r2SCAN predicts that Ca3Ag2Al9 (space group Immm, no. 71) has a hull distance of 22 meV per atom, a cohesive energy (E_coh) of 3.44 eV atom⁻¹, a DOS at the Fermi level of 0.20 per eV per atom, a Sommerfeld constant without mass enhancement of 6.6 mJ/(mol K²) and a D_calc of 3.43 g/cm^3.
r2SCAN gives Y2Cu2In (space group Cmmm) a hull distance of 0.0 meV per atom, a cohesive energy (E_coh) of 4.12 eV atom⁻¹, a DOS at the Fermi level of 0.68 per eV per atom, a Sommerfeld constant without mass enhancement of 8.05 mJ/(mol K²) and a D_calc of 6.52 g/cm^3.